Simulation summary

Mg$_{2}$OS (#59) / r²SCAN / isochoric heat capacity (50 K): 8.0 J/(mol K) / isochoric heat capacity (100 K): 32.8 J/(mol K) / isochoric heat capacity (200 K): 66.4 J/(mol K) / isochoric heat capacity (298 K): 81.6 J/(mol K) / isochoric heat capacity (600 K): 94.4 J/(mol K) / isochoric heat capacity (1000 K): 97.6 J/(mol K)
LaCoIn$_{2}$Bi (#123) / PBEsol+DMFT / electronic heat capacity coefficient γ: 11.395 mJ/(mol K²)
Sc3PdZn2 (P-3m1) / r²SCAN / energy above hull: 6 meV/atom / cohesive energy: 3.76 eV/atom / states at Fermi level: 0.63 per eV per atom / unenhanced Sommerfeld coefficient: 8.94 mJ/(mol K²) / density: 5.64 g/cm³
HgVSe$_{2}$ (#194) / r2SCAN+rVV10 / energy above hull: 80 meV/atom / cohesive energy: 3.39 eV/atom / states at Fermi level: 0.24 per eV per atom / unenhanced Sommerfeld coefficient: 2.24 mJ/(mol K²) / density: 7.60 g/cm³ / formation energy with spin-orbit coupling: -0.604 eV/atom
CuSbSn (F-43m) / PET-OMAD-S (machine-learned potential) / lowest optical phonon at the zone centre (negative if imaginary): 98.14 cm⁻¹ / mean linear thermal expansion coefficient at 300 K: 13.69 10⁻⁶/K / mean Grüneisen parameter at 300 K: 1.653 / heat capacity at constant pressure at 300 K: 74.88 J/(mol K) / entropy at 298.15 K: 139.74 J/(mol K)
Pt$_{2}$CoNiGa$_{2}$ (#2) / PBEsol+DMFT / electronic heat capacity coefficient γ: 34.464 mJ/(mol K²)
CrMnFe (P3m1) / r²SCAN / energy above hull: 186 meV/atom / cohesive energy: 3.61 eV/atom / states at Fermi level: 0.66 per eV per atom / unenhanced Sommerfeld coefficient: 4.68 mJ/(mol K²) / density: 7.26 g/cm³
Hf5MoZn4 (P4/mmm) / r²SCAN / energy above hull: 14 meV/atom / cohesive energy: 4.56 eV/atom / states at Fermi level: 0.43 per eV per atom / unenhanced Sommerfeld coefficient: 10.1 mJ/(mol K²) / density: 11.59 g/cm³ / formation energy with spin-orbit coupling: -0.227 eV/atom
GdB2C2 (P4/mbm) / r²SCAN / energy above hull: 0.0 meV/atom / cohesive energy: 6.84 eV/atom / states at Fermi level: 0.18 per eV per atom / unenhanced Sommerfeld coefficient: 2.05 mJ/(mol K²) / density: 6.44 g/cm³
solid Ag$_{9}$In$_{4}$ / r²SCAN / volume change on forming from the elements: -6.21 % / heat of formation: -70.3 kJ/mol / energy above competing phases: -18 kJ/mol / Young's modulus: 99.8 GPa / bulk modulus: 88 GPa / shear modulus: 38 GPa
LaPdIn$_{2}$ (#63) / PBEsol+DMFT / electronic heat capacity coefficient γ: 7.256 mJ/(mol K²)
Ir$_{5}$Pt$_{4}$ (#139) / r²SCAN / energy above hull: 82 meV/atom / cohesive energy: 6.40 eV/atom / states at Fermi level: 1.28 per eV per atom / unenhanced Sommerfeld coefficient: 27.27 mJ/(mol K²) / density: 21.86 g/cm³ / formation energy with spin-orbit coupling: 0.085 eV/atom